Crystal; Space group; System; Method; Remark; Result
W2Rh3Ir3; P-6m2, hexagonal; -; r²SCAN; -; "5d orbital population per W atom (occupied states) 4.8; occupied W 5d band centre relative to E_F -3.82 eV; 4d orbital population per Rh atom (occupied states) 8.2; occupied Rh 4d band centre relative to E_F -3.59 eV; 5d orbital population per Ir atom (occupied states) 7.8; occupied Ir 5d band centre relative to E_F -4.06 eV"
C14H12N4PbS2; Pc; (100) surface, ending in S (out of HS) over half a plane of C, N and Pb, from the bulk band edges; r²SCAN+rVV10; -; E_vac − E_CBM 3.4 eV
BeAl2SiN4; I-42m, tetragonal; Mn substituting for Al, in the growth limit that most favours this defect; r²SCAN with HSE06 band edges; -; defect formation energy E^f for a mid-gap Fermi level 1.45 eV
CaSc5Au6; Immm, orthorhombic; -; r²SCAN; -; "principal EFG component V_zz at the Ca site -0.52 ×10²¹ V/m²; EFG asymmetry (Ca) 0.83; absolute value of eQV_zz/h at the calcium nucleus 0.510 MHz; highest zero-field quadrupole resonance frequency of the Ca nuclei 0.101 MHz"
CeCr4S8; R-3m, rhombohedral; -; HSE; HSE06 closes the semilocal gap, though in our runs on magnetic salts it nearly always widened so narrow a gap, so its electrons may have settled in another state; theoretical energy gap for one spin direction 2.40 eV
Rb2GeS3; C2/m, monoclinic; -; r²SCAN; -; B_0 18 GPa
AuGa2Se4; P-42m, tetragonal; -; r²SCAN+rVV10; -; "ħω_p (intraband, unscreened) 2.66 eV; unscreened plasma energy (minimum over polarisation directions) 1.22 eV; lowest plasmon excitation energy 16.26 eV; solar absorptance of an opaque sample 72 %; visible light transmittance of a 10 nm film 73 %; width of the hyperbolic region 0.43 eV"
Y2SnSe4; C2/m, monoclinic; CB electrons; HSE06 with spin–orbit coupling; -; "highest power factor normalised by the relaxation time at 300 K 15 ×10¹⁰ W/(m K² s); highest power factor normalised by the relaxation time at 600 K 37 ×10¹⁰ W/(m K² s); highest power factor normalised by the relaxation time at 900 K 58 ×10¹⁰ W/(m K² s)"
HoRh3C; Pm-3m; -; r²SCAN; -; "average QTAIM charge of Ho 1.64 e; average QTAIM charge of Rh -0.29 e; average QTAIM charge of C -0.78 e"
Rh3Pt3Sn2; Pmmm, orthorhombic; -; r²SCAN; -; "absorption cross section per unit volume of a small sphere in water from 400 to 700 nm 10 μm²/μm³; absorption cross section per unit volume of a small sphere in water from 700 to 1350 nm 2.5 μm²/μm³"
C13H12O6; P21, monoclinic; -; r²SCAN+rVV10; -; electron effective mass 20.00 m0
Ce4CO3; R-3m, rhombohedral; -; HSE; -; maximum absolute site-projected moment within Ce spheres 0.94 μB
monolayer MoS2 on AuIn2(111); -; -; r²SCAN+rVV10; -; "energy per unit area to separate the interface into unrelaxed slabs 0.475 J m⁻²; interface distance d 2.734 angstrom; contact work function 4.211 eV; vacuum level shift on adding the 2D layer 0.446 eV"
SnP2Se6; R3, rhombohedral; -; r²SCAN+rVV10; -; "Sn phonon band center 123 cm-1; P phonon band center 371 cm-1; Se phonon band center 135 cm-1"
HfTaCS; P-6m2, hexagonal; -; PET-MAD-S 1.6 (machine-learned potential); -; lowest q = 0 optical phonon frequency ν_opt (minus sign if imaginary) 68.38 cm-1
In0.5Ga0.5As0.75P0.25/Zn0.125Cd0.875S on MgS0.625Se0.375(110); -; -; HSE06 with spin–orbit coupling; this method failed a lab check: barrier for electrons; conduction band offset (second layer relative to the first layer) -0.193 eV
RuRh3Al4; Pmmm, orthorhombic; -; r²SCAN; -; "imaginary dielectric function ε_2 (interband only) at 0.5 eV 22; imaginary dielectric function ε_2 (interband only) at 0.75 eV 19; imaginary dielectric function ε_2 (interband only) at 1 eV 20; imaginary dielectric function ε_2 (interband only) at 1.25 eV 18; imaginary dielectric function ε_2 (interband only) at 1.5 eV 18; imaginary dielectric function ε_2 (interband only) at 2 eV 15"
dipotassium tetrafluoroberyllate; Pnma, orthorhombic; -; r²SCAN; -; "stiffness coefficient c11 71.1 GPa; stiffness coefficient c12 24.9 GPa; stiffness coefficient c13 25.0 GPa; stiffness coefficient c22 57.8 GPa; stiffness coefficient c23 19.0 GPa; stiffness coefficient c33 58.7 GPa"
PdAuCuIn; Pmmm, orthorhombic; -; GGA-PBEsol; -; formation enthalpy -0.3 eV atom⁻¹
V6Ge2B; P-62m, hexagonal; -; r²SCAN; -; B_0 171 GPa
TlCa2PuCl8; P2/m, monoclinic; -; r²SCAN+rVV10; -; electron effective mass 31.00 m0
Pd3AuSn2Sb6; R-3, rhombohedral; -; r²SCAN; -; formation enthalpy -0.2 eV atom⁻¹
C9H10EuN3O9; P-1, triclinic; -; r²SCAN+rVV10 shifted to the HSE06 gap; -; "refractive index in the long-wavelength limit 1.69; high-frequency dielectric constant ε_∞ 2.86; refractive index n (λ = 589 nm) 1.74; optical birefringence (λ → ∞) 0.295; refractive-index anisotropy at 589 nm 0.329; direct absorption onset at α = 1 μm⁻¹ 2.51 eV"
Al2S3; Cmc21; -; r²SCAN+rVV10; -; "ratio of bulk to shear moduli (K/G) 1.76; longitudinal sound velocity 5.58 km s⁻¹; transverse sound velocity 3.18 km s⁻¹; average sound velocity 3.53 km s⁻¹; characteristic Debye temperature Θ 390 K; amorphous limit of the lattice thermal conductivity 0.91 W m⁻¹ K⁻¹"